Simulation summary

rhombohedral InTe (R3m), p-type conduction
functional: r2SCAN+SOC
remark: The undoped crystal's own electrons and holes change the coefficient by 10 μV/K or more up to 10¹⁸ per cm³ at 900 K, and the second set's often at heavier doping and lower temperature too. Those values hang on the gap, and on giving electrons and holes the same relaxation time. r2SCAN usually makes a gap too narrow. HSE06 gives these bands a gap of 0.90 eV
Seebeck coefficient at 600 K (doping 1e+18 per cm³): 444 μV/K
Seebeck coefficient at 600 K (doping 1e+19 per cm³): 257 μV/K
Seebeck coefficient at 600 K (doping 1e+20 per cm³): 102 μV/K